DFT results

TiRhZn2 in Pmmn, #59 was studied in DFT (r2SCAN), where its bulk modulus equals 154 GPa.
Ca2Ni4Ge3P in P-4m2, #115 was studied in DFT (r2SCAN), where its states at the Fermi level equals 0.51 per eV per atom.
Within r2SCAN+rVV10, C15H14BrCuN3O2 in P-1 is found to have an electrons per atom (filled shells, C 2p) of 2.7, a band centre from the valence band top (filled shells, C 2p) of -5.26 eV, an electrons per atom (filled shells, O 2p) of 4.7, a band centre from the valence band top (filled shells, O 2p) of -3.95 eV, an electrons per atom (filled shells, Br 4p) of 5.6 and a band centre from the valence band top (filled shells, Br 4p) of -1.66 eV.
K3La2BiS6 in C2/m, #12 was studied in r2SCAN+rVV10, where its mean Bader basin volume (K) equals 21.2 Å³, its mean Bader basin volume (La) equals 21.4 Å³, its mean Bader basin volume (Bi) equals 22.6 Å³ and its mean Bader basin volume (S) equals 34.6 Å³.